Computed values

Crystal  Symmetry  Theory  Remark  net magnetic moment per f.u. [Bohr magnetons]
Re4Fe7RhSi4  P-43m  MS-PBEl  another spin order may be lower  10.41
Zn<sub>2</sub>Mn  #123  DFT (PBEsol)  not the ground state  2.71
BaSr4PbBi2  I-4m2  r2SCAN meta-GGA  -  0.00
Ru₃TmSi₂  P6/mmm  r2SCAN meta-GGA  4f moments left out; the magnetic order is undecided  1.01